First-principles data

At the HISS level, MgScS2 (R-3m) shows a density of states within about 0.2 eV of the Fermi energy of 0.326 states/eV per atom, a mean Fermi speed of 5.919 10⁵ m/s, an isotropic shear modulus μ (Hill approximation) of 61.30 GPa, a Young's modulus (Voigt–Reuss–Hill average) of 151.3 GPa, an elastic stiffness coefficient c11 of 175.3 GPa and an elastic stiffness coefficient c12 of 51.74 GPa.
At the HSE level, Rb3TcO4 (No. 121) (uniaxial [100] strain of -2%) shows a computed VBM–CBM gap of 2.25 eV.
At the r²SCAN level, CaZn2P2 (P-3m1) (at 600 K) shows a frequency below which phonons contribute 50% of κL in 100 nm grains of 74 cm^-1 and a frequency below which phonons contribute 90% of κL in 100 nm grains of 166 cm^-1.
According to HSE, SrCaFeN2 (No. 12) (uniaxial [100] strain of -1.5%) has a longest center-to-vertex distance in the N coordination polyhedron of 1.958 angstrom and a mean lateral strain ε_lat of 0.232 %.
At the r2SCAN+U level, Hf2MoO6 (No. 2) shows a distance to the convex hull of 76 meV/atom, a crystal density of 9.06 g cm⁻³ and an E_form (SOC) of -3.204 eV/atom.
According to r2SCAN with HSE06 band edges, Ti2Cu3 on CdZnTe2(001) (remark: this method failed its lab check) has a φBn of 0.18 eV and a φBp of 1.30 eV.
According to r²SCAN, In3AlGaP5 (No. 6) has an enthalpy of formation of -0.44 eV/atom.
At the r²SCAN level, K2CdGeTe4 (No. 82) shows a crystal density of 4.204 g cm⁻³, an average nearest-neighbor distance of 2.881 angstrom, an a-axis length of 8.175 angstrom, a unit-cell edge length c of 9.145 angstrom and a mean Te-site bond distance (CN = 2) of 2.712 angstrom.